Computed values

hybrid DFT (HSE06) run on Ti7Mo [P4/mmm] finished: unit cell volume = 136.7 Å³, number of atoms in the cell = 8
DFT (LDA) run on Ge2BiGaTe5 [P3m1] finished: unit cell volume = 247.6 Å³, number of atoms in the cell = 9
r2SCAN+rVV10 run on Cs2Se [Pnma] finished: unit cell volume = 512.9 Å³, number of atoms in the cell = 12, volume per atom = 42.74 Å³
DFT-PBEsol run on AsCu3 [Pm-3m] finished: unit cell volume (Z = 1) = 50.14 Å³
PET-OMat-S (machine-learned potential) run on Ti4CN3 [P4/mmm] finished: unit cell volume = 78.06 Å³, number of atoms in the cell = 8, volume per atom = 9.757 Å³
hybrid DFT (HSE06) run on MgB2C2 [Pnnm] finished: unit cell volume = 91.80 Å³, number of formula units Z = 2
hybrid DFT (HSE06) run on Bi2Hf5Ti17O48 [P1] finished: unit cell volume = 786.2 Å³, number of formula units Z = 1
DFT (r2SCAN) run on zincblende cadmium sulfide finished: unit cell volume = 203.0 Å³, number of atoms in the cell = 8
r2SCAN+U run on FeInGaO4 [Imma] finished: unit cell volume = 323.7 Å³, number of formula units Z = 4
HSE12s run on V2MoN3 [R32] finished: unit cell volume (hexagonal axes, Z = 3) = 157.0 Å³
HSEsol run on Cu2CdGeTe2S2 [C2] finished: unit cell volume (Z = 2) = 372.5 Å³
GFN1-xTB (tight binding) run on ordered WS0.5Se1.5 [C2/m] finished: unit cell volume = 440.4 Å³, number of atoms in the cell = 24
DFT-PBEsol run on tetragonal ruthenium sesquisilicide [P-4c2] finished: unit cell volume (20 atoms) = 272.5 Å³, volume per atom = 13.63 Å³
PET-OMat-S (machine-learned potential) run on In2GaPAs2 [P3m1] finished: unit cell volume = 160.1 Å³, number of formula units Z = 1
DFT-PBEsol run on LuTaO4 [P-4m2] finished: unit cell volume (Z = 1) = 66.00 Å³
DFT (r2SCAN) run on Na3TaNb2O9 [Amm2] finished: unit cell volume (Z = 2) = 378.7 Å³
DFT (LDA) run on ZnSbAs [P3m1] finished: unit cell volume = 61.53 Å³, number of formula units Z = 1
hybrid DFT (HSE06) run on calcite-type ScBO3 [R-3c] finished: unit cell volume (hexagonal axes) = 300.3 Å³, number of formula units Z = 6, volume per atom = 10.01 Å³
r2SCAN0 run on Ba16O15S [Im-3m] finished: unit cell volume = 1393 Å³, number of formula units Z = 2
PET-OMat-S (machine-learned potential) run on RuCu2Pt2Pd4 [Imm2] finished: unit cell volume = 261.8 Å³, number of formula units Z = 2
DFT-PBE run on CaTiN2 [P21/c] finished: unit cell volume = 237.4 Å³, number of formula units Z = 4
HSE06+D3 run on BaSrBi4O8 [Cm] (remark: doubtful: this method may have relaxed the cell to another structure than the given one) finished: unit cell volume = 560.7 Å³, number of formula units Z = 2
rev-vdW-DF2 run on Zn4SbP3Cl4 [Cm] finished: unit cell volume (24 atoms) = 564.4 Å³, volume per atom = 23.52 Å³
OFR2 run on MgCd4Se2Te3 [R3m] finished: unit cell volume (hexagonal axes) = 944.1 Å³, number of formula units Z = 3
r2SCAN+rVV10 run on Ca2Al(OH)6I·2H2O [P1] finished: unit cell volume (Z = 1) = 248.2 Å³, volume per atom = 11.28 Å³
SOGGA11 run on W2CoPt2Si4 [P3m1] finished: unit cell volume (Z = 1) = 144.7 Å³, volume per atom = 16.08 Å³
rVV10 run on C18H4Cl4N4S4 [P-1] finished: unit cell volume = 455.3 Å³, number of formula units Z = 1
DFT-PBE run on L21 NbRu2Al finished: unit cell volume = 236.4 Å³, number of formula units Z = 4
r2SCAN+rVV10 run on B3 aluminum antimonide finished: unit cell volume (8 atoms) = 233.5 Å³, volume per atom = 29.19 Å³
DFT (r2SCAN) run on Zr2Ni2Si3 [Cmcm] finished: unit cell volume (Z = 4) = 410.2 Å³
AM05 run on MgCd2HgSeTe3 [Cm] finished: unit cell volume = 527.4 Å³, number of formula units Z = 2
DFT (r2SCAN) run on lithium aluminum disulfide [I-42d] finished: unit cell volume (16 atoms) = 316.7 Å³, volume per atom = 19.80 Å³